DFT results

At the DFT (r2SCAN) level, RhY6Zn (I4/mmm) shows a n(Y 4d) per atom summed over filled states of 2.1, a centre of gravity of the occupied Y 4d states with respect to the Fermi energy of -1.33 eV, a n(Rh 4d) per atom summed over filled states of 8.4, a centre of gravity of the occupied Rh 4d states with respect to the Fermi energy of -2.47 eV, a n(Zn 3d) per atom summed over filled states of 9.9 and a centre of gravity of the occupied Zn 3d states with respect to the Fermi energy of -7.40 eV. At the DFT (r2SCAN) level, As2CuZr (I4/mmm) shows a n(As 4p) per atom summed over filled states of 3.7 and a centre of gravity of the occupied As 4p states with respect to the Fermi energy of -4.55 eV. According to r²SCAN+rVV10, TlCeS2 (R-3m) has a n(S 3p) per atom summed over filled states of 4.6 and a band center ε_3p − E_VBM of occupied S states of -3.16 eV. At the r²SCAN+rVV10 level, C18H12N2O (Pc) shows a n(N 2p) per atom summed over filled states of 3.3 and a band center ε_2p − E_VBM of occupied N states of -5.12 eV. According to r²SCAN+rVV10, C8H12I2N4Se2 (P-1) has a n(C 2p) per atom summed over filled states of 2.7, a band center ε_2p − E_VBM of occupied C states of -5.87 eV, a n(H 1s) per atom summed over filled states of 0.6, a band center ε_1s − E_VBM of occupied H states of -6.90 eV, a n(N 2p) per atom summed over filled states of 3.2 and a band center ε_2p − E_VBM of occupied N states of -6.93 eV. According to DFT (r2SCAN), F3KTl2 (Immm) has a n(F 2p) per atom summed over filled states of 5.7 and a band center ε_2p − E_VBM of occupied F states of -2.55 eV. According to DFT (r2SCAN), B2NiV2 (P4/mbm) has a n(V 3d) per atom summed over filled states of 3.9, a centre of gravity of the occupied V 3d states with respect to the Fermi energy of -2.46 eV, a n(Ni 3d) per atom summed over filled states of 8.7, a centre of gravity of the occupied Ni 3d states with respect to the Fermi energy of -2.66 eV, a n(B 2p) per atom summed over filled states of 2.7 and a centre of gravity of the occupied B 2p states with respect to the Fermi energy of -4.20 eV. According to DFT (r2SCAN), Au8CaPt4 (I4/mmm) has a n(Pt 5d) per atom summed over filled states of 9.1, a centre of gravity of the occupied Pt 5d states with respect to the Fermi energy of -2.89 eV, a n(Au 5d) per atom summed over filled states of 9.7 and a centre of gravity of the occupied Au 5d states with respect to the Fermi energy of -4.09 eV. At the DFT (r2SCAN) level, RbCmP4O12 (C2/c) shows a n(P 3p) per atom summed over filled states of 1.1, a band center ε_3p − E_VBM of occupied P states of -6.32 eV, a n(O 2p) per atom summed over filled states of 5.0 and a band center ε_2p − E_VBM of occupied O states of -3.44 eV. At the DFT (r2SCAN) level, MgPd6W (P4/mmm) shows a n(W 5d) per atom summed over filled states of 4.7, a centre of gravity of the occupied W 5d states with respect to the Fermi energy of -3.68 eV, a n(Pd 4d) per atom summed over filled states of 9.3 and a centre of gravity of the occupied Pd 4d states with respect to the Fermi energy of -3.38 eV. According to DFT (r2SCAN), AgMg3 (P63cm) has a n(Ag 4d) per atom summed over filled states of 9.9 and a centre of gravity of the occupied Ag 4d states with respect to the Fermi energy of -5.49 eV. At the r²SCAN+rVV10 level, NiTe3Y4 (Cmmm) shows a n(Te 5p) per atom summed over filled states of 4.6 and a centre of gravity of the occupied Te 5p states with respect to the Fermi energy of -4.01 eV.